DFT results

Task: estimate the r2SCAN result for Sr$_2$Sc$_3$Ge$_4$ [Pnma].
Answer: volume of the conventional unit cell 839.5 Å³ and number of formula units Z 4

Task: estimate the PBE result for PtAu [P4/mmm].
Answer: volume of the conventional unit cell 33.70 Å³, number of atoms in the cell 2 and volume per atom 16.85 Å³

Task: estimate the r2SCAN result for Ti$_4$AuAsN$_2$ [P$\bar{6}$m2].
Answer: volume of the conventional unit cell (8 atoms) 104.7 Å³

Q: What does r2SCAN+rVV10 give for AgCuSbO$_4$ [P2/c]?
A: The volume of the conventional unit cell is 331.8 Å³, the number of atoms in the cell is 28 and the volume per atom is 11.85 Å³.

Task: estimate the r2SCAN result for MgNpRuO$_6$ [Pmmn].
Answer: volume of the conventional unit cell (72 atoms) 842.4 Å³ and volume per atom 11.70 Å³

Task: estimate the r2SCAN result for YAgS$_2$ [P3m1].
Answer: volume of the conventional unit cell (4 atoms) 93.26 Å³

Task: estimate the r2SCAN+D4 result for Li$_3$(OH)$_2$I [Pmmn].
Answer: volume of the conventional unit cell 231.5 Å³, number of formula units Z 2 and volume per atom 14.47 Å³

Task: estimate the PET-MAD-S 1.6 (machine-learned potential) result for LaTlInSbSe$_4$ [P2/m].
Answer: volume of the conventional unit cell (Z = 1) 243.1 Å³

Q: What does r2SCAN give for Th$_3$O$_4$TeSe [I4mm]?
A: The volume of the conventional unit cell (Z = 2) is 342.0 Å³.

Q: What does LDA give for Mo$_2$TaNbO$_8$ [Cmm2]?
A: The volume of the conventional unit cell is 266.3 Å³, the number of formula units Z is 2 and the volume per atom is 11.10 Å³.

Task: estimate the r2SCAN result for CrAg$_7$ [Fm$\bar{3}$m].
Answer: volume of the conventional unit cell (Z = 4) 551.0 Å³

Q: What does SevenNet-0 (machine-learned potential) give for Mo$_2$Co [I4/mcm]?
A: The volume of the conventional unit cell (Z = 4) is 170.5 Å³ and the volume per atom is 14.21 Å³.

Task: estimate the r2SCAN result for ordered Ba$_{0.5}$Sr$_{0.5}$O [Fd$\bar{3}$m].
Answer: volume of the conventional unit cell 1227 Å³, number of atoms in the cell 64 and volume per atom 19.17 Å³

Task: estimate the PBEsol result for ZnHg$_4$S$_2$Te$_3$ [R3m].
Answer: volume of the conventional unit cell (hexagonal axes, 30 atoms) 883.6 Å³ and volume per atom 29.45 Å³

Task: estimate the r2SCAN result for MnCo [Pm-3m].
Answer: volume of the conventional unit cell (2 atoms) 22.94 Å³

Task: estimate the EAM (force field) result for tetra-auricupride (AuCu).
Answer: volume of the conventional unit cell 28.85 Å³ and number of atoms in the cell 2